- PdV2Ti2 (I4/mmm, #139): r2SCAN wavelength (dip in reflectance) 460 nm, reflectance (dip in reflectance) 49 %
- AlMo2C (R3m, #160): r2SCAN wavelength (dip in reflectance) 400 nm, reflectance (dip in reflectance) 40 %
- PtRhMg4La2 (Amm2, #38): r2SCAN wavelength (dip in reflectance) 660 nm, reflectance (dip in reflectance) 54 %
- AlLa2Si3 (Imm2, #44): r2SCAN wavelength (dip in reflectance) 450 nm, reflectance (dip in reflectance) 44 %
- Ba2Ag4GeBi3 (P-4m2, #115): r2SCAN+rVV10 wavelength (dip in reflectance) 670 nm, reflectance (dip in reflectance) 37 %
- AgCu2O4 (I41/a): r2SCAN wavelength (dip in reflectance) 670 nm, reflectance (dip in reflectance) 36 %
- Zn2Pd2La3Si4 (Immm, #71): r2SCAN wavelength (dip in reflectance) 390 nm, reflectance (dip in reflectance) 36 %
- Ti2CTe (R3m): r2SCAN wavelength (dip in reflectance) 400 nm, reflectance (dip in reflectance) 40 %